Calculated properties

Q: What does r²SCAN give for interstitial Li in amorphous InGaZnO4 (mean over sites, Fermi level at the valence band's top, against bcc Li) (remark: the same calculation in HSE06 failed its lab check; a learned potential made the glass)?
A: The formation energy (charge +1) is -3.91 eV.

Task: estimate the HSE result for an interstitial Cl atom (Cl_i) in a-Ta28.57O71.43 (site mean, ε_F = ε_VBM, chemical potential taken from the total energy of the Cl2 molecule) (remark: this method failed its lab check; a learned potential made the glass).
Answer: formation energy (charge +1) -1.06 eV, formation energy (charge 0) 1.59 eV and formation energy (charge -1) 3.12 eV